According to DFT-LDA, hydrogen chloride (Pnma) (at 3 GPa) has a theoretical lowest direct band-gap energy E_dir of 4.708 eV.
According to r2SCAN+SOC, Ba3SrPb2S8 (C2) has a theoretical lowest direct band-gap energy E_dir of 1.953 eV.
At the HSE12s level, a (001)-oriented surface of Mg2BN2Br (C2/c) (12.2 Å film) shows a theoretical lowest direct band-gap energy E_dir of 4.356 eV.
At the r2SCAN+D3(BJ)-ATM level, Na3Ag2AuF6 (C2/m) shows a theoretical lowest direct band-gap energy E_dir of 2.380 eV.
According to DSH, Tl2LiYI6 (Fm-3m) has a theoretical lowest direct band-gap energy E_dir of 4.237 eV.
At the r2SCAN+D3(BJ)-ATM level, MgZn3STe3 (R3m) (on the lattice of CdZn3STe3) shows a theoretical lowest direct band-gap energy E_dir of 1.673 eV.
At the SCAN0 level, Ba3La4O9 (R32) shows a theoretical lowest direct band-gap energy E_dir of 5.258 eV.
At the DD-RSH-CAM+SOC level, LiSc2TaO6 (R3) (+0.75% biaxial strain in the (0001) plane) shows a theoretical lowest direct band-gap energy E_dir of 7.543 eV.
At the PBEsol+D3 level, AlBP2 (P-4m2) shows a theoretical lowest direct band-gap energy E_dir of 0.730 eV.
At the PBEsol+U level, magnesium orthotitanate (P-3m1) (+3% shear strain between [1-100] and [0001]) shows a theoretical lowest direct band-gap energy E_dir of 4.392 eV.
At the mTASK level, Ti2Pt2GeSi (P-4m2) (+1.2% biaxial strain in the (001) plane) shows a theoretical lowest direct band-gap energy E_dir of 1.415 eV.
At the GW (G0W0@r2SCAN) level, Al4Se4TeS (Pmm2) (-1.5% biaxial strain in the (100) plane) shows a theoretical lowest direct band-gap energy E_dir of 3.835 eV.